Computed values

Nb2 Pt1 Ru1 Sn2 in I-42d (at 300 K) was studied in r2SCAN, where its lattice thermal conductivity equals 12 W/mK, its lattice thermal conductivity κl in the absence of isotopic disorder equals 12 W/mK, its phonon thermal conductivity for a grain size of 100 nm equals 5.9 W/mK, its thermal diffusivity α (lattice only) equals 5.9 mm²/s, its constant-volume heat capacity equals 1.96 MJ/(m³ K) and its heat-capacity-weighted anharmonic phonon linewidth as a percentage of frequency equals 0.46.
The (11-20) surface of RuCoCu2Al6 in P3m1 (6.1 Å film) was studied in HSE06 (remark: doubtful: it includes the strain energy of another functional's geometry), where its surface energy equals 1.68 J/m².
Ga3 N2 Y7 in Cmmm was studied in r2SCAN, where its volume-specific absorption cross-section σ_abs/V of a small sphere in H₂O (400–700 nm) equals 16 μm²/μm³ and its volume-specific absorption cross-section σ_abs/V of a small sphere in H₂O (700–1350 nm) equals 4.0 μm²/μm³.
Ag2 F6 Pt1 in R-3 was studied in r2SCAN+rVV10, where its rms atomic displacement of silver per Cartesian direction at 0 K equals 0.050 Å, its rms atomic displacement of platinum per Cartesian direction at 0 K equals 0.034 Å and its rms atomic displacement of fluorine per Cartesian direction at 0 K equals 0.067 Å.
Within HSE06, Au1 O6 Sb2 in P42/mnm is found to have a maximum absolute site-projected moment within Au spheres of 0.54 Bohr magnetons.
substitutional As on the Ge or Si site at the SiO2/Si0.5Ge0.5(001) heterointerface (1.62×10¹⁴ per cm²) was studied in HSE06 (remark: an idealized interface; this method failed its lab check), where its impurity segregation energy (interface minus bulk Si0.5Ge0.5) equals -0.03 eV.
Cd1 Se4 Sn3(10-10) surface in R-3m (3.6 Å film) was studied in PBEsol, where its surface electron affinity (EA) equals 4.45 eV.
C10H8Cu3I3N2S in P-1 was studied in r2SCAN+rVV10, where its ΔE_hull equals 230 meV per atom, its atomization energy per atom equals 4.67 eV atom⁻¹, its calculated density equals 3.36 g cm⁻³ and its formation energy per atom including spin-orbit coupling equals -0.028 eV atom⁻¹.